Crystal, Symmetry, Case, Theory, Remark, Result
FeGeOSe, Pca21, -, r²SCAN, -, mean Bader charge (Fe) 1.09 e; mean Bader charge (Ge) 1.16 e; mean Bader charge (O) -1.30 e; mean Bader charge (Se) -0.95 e
copper(001) deposited on anti-CdI2-structured tantalum hemicarbide (0001), -, -, r2SCAN+rVV10, -, work of separation 4.29 J/m²; work of adhesion (at most twice the metal's surface energy) 4.04 J/m²; contact angle 0 degrees; spacing 2.09 Å
SrPaF₆, Fm-3m, -, r²SCAN, -, "electrons per atom (filled shells, Pa 6d) 1.1; band centre from the valence band top (filled shells, Pa 6d) -7.16 eV; electrons per atom (filled shells, Pa 5f) 1.7; band centre from the valence band top (filled shells, Pa 5f) -2.58 eV; electrons per atom (filled shells, F 2p) 5.5; band centre from the valence band top (filled shells, F 2p) -6.51 eV"
"crystalline Ru₃Pd on an a-Al₂O₃ substrate, with 7 interfacial O atoms per nm²", -, -, r2SCAN with HSE06 band edges, a learned potential made the glass; doubtful, hole barrier 2.404 eV
Ca₃Pd, Pnma, -, r²SCAN, -, states at the Fermi level per eV per atom of its element (Ca 3d) 0.46; states at the Fermi level per eV per atom of its element (Pd 4d) 0.074
C₂₆H₃₂N₂O₁₃, C2, -, r2SCAN+rVV10, -, electron mass (along b) 0.96 m_e; electron mass (along a) 7.4 m_e
ordered Hf₀.₅Ti₀.₅Al, P4/mmm, +4.5% shear strain between [001] and [110], HSE06, -, lowest optical phonon at the zone centre (negative if imaginary) 209.5 cm⁻¹
BaAgNiF₆, C2, -, r2SCAN+U, -, bulk modulus 58 GPa
CdGa₂SnAs₄, I-42m, -, r2SCAN + spin-orbit coupling, "The undoped crystal's own electrons and holes change the coefficient by 10 μV/K or more up to 10¹⁹ per cm³ at 600 K and up to 10¹⁹ at 900 K, and the second set's often at heavier doping and lower temperature too. Those values, of which some even have their sign reversed, hang on the gap, and on giving electrons and holes the same relaxation time. r2SCAN usually makes a gap too narrow. HSE06 gives these bands a gap of 0.57 eV", undoped conductivity over relaxation time (300 K) 0.016 ×10¹⁸ per Ω m s; undoped conductivity over relaxation time (600 K) 0.29 ×10¹⁸ per Ω m s; undoped conductivity over relaxation time (900 K) 0.91 ×10¹⁸ per Ω m s
SrLaAg₂Bi₂, P-3m1, -, PBEsol, -, lowest optical phonon at the zone centre (negative if imaginary) 37.47 cm⁻¹
TaVIr₂Si₂, Pm, -, r²SCAN, -, "electrons per atom (filled shells, Ta 5d) 3.9; band centre from the valence band top (filled shells, Ta 5d) -2.72 eV; electrons per atom (filled shells, V 3d) 3.8; band centre from the valence band top (filled shells, V 3d) -1.73 eV; electrons per atom (filled shells, Ir 5d) 7.9; band centre from the valence band top (filled shells, Ir 5d) -3.61 eV"
ordered Ba₀.₅Sr₀.₅HgSb, P-3m1, at 6 GPa, PBEsol, -, density of states within about 0.2 eV of the Fermi level 0.342 states/eV per atom
TiW, Pmmn, -, r²SCAN, -, volume 16.3 Å³ per atom
Ag₃ZnAl₆(10-10) slab, P-3m1, 5.1 Å film, HSE06, -, density of states within about 0.2 eV of the Fermi level 0.266 states/eV per atom
AlOCl (aluminum oxychloride), Pca2₁, at 300 K, r2SCAN+rVV10, -, lattice thermal conductivity 5.8 W/(m K); isotopically pure lattice thermal conductivity 5.9 W/(m K); lattice thermal conductivity in 100 nm grains 5.2 W/(m K); lattice thermal diffusivity 3.5 mm²/s; isochoric heat capacity 1.66 MJ/(m³ K); heat capacity weighted anharmonic linewidth percent of frequency 2.4
Sr₄Sn₁₁ReO₁₆, P1, -, r²SCAN, -, magnetic moment 0.00 μB per atom
CaPdVO₅, P-1, at 600 K, r²SCAN, -, median free path (heat carriers) 3.6 nm; median speed (heat carriers) 2.9 km/s; median lifetime (heat carriers) 1.3 ps
AlW₂MoO₈, P2/c, -, r2SCAN+U, -, bulk over shear modulus 2.38; longitudinal sound speed 6.55 km/s; transverse sound speed 3.40 km/s; mean sound speed 3.80 km/s; Debye temperature 512 K; minimum lattice thermal conductivity 1.5 W/(m K)
YSnF₇, P2₁/c, point defect Sb_Sn, HSE06, -, transition level above valence band (+1/-1) 5.23 eV; transition level below conduction band (+1/-1) 2.44 eV
Rb2KDyF6, P21/c, -, r²SCAN, -, electron density of states mass 0.54 m_e; effective density of conduction states at 300 K 9.8e+18 per cm³; distance to the next conduction band 1.77 eV; hole mass 48 m_e; hole density of states mass 33 m_e; effective density of valence states at 300 K 4.7e+21 per cm³
Fe₂WO₆, P4₂/mnm, -, r2SCAN+U, -, formation energy -1.91 eV per atom
CaNiAl, Pnma, -, r²SCAN, -, field gradient Vzz (Ca) 1.67 ×10²¹ V/m²; field gradient's asymmetry (Ca) 0.07; quadrupole coupling size (Ca) 1.64 MHz; highest NQR line (Ca) 0.352 MHz; field gradient Vzz (Ni) 1.66 ×10²¹ V/m²; field gradient's asymmetry (Ni) 0.10
BaSrTi2O6, Fm-3m, -, r²SCAN, -, formation energy -3.40 eV per atom
BiTa7O19, P-6c2, "Bi and Ta on each other's sites, charge: 0", r²SCAN, -, energy to exchange two nearby atoms 2.05 eV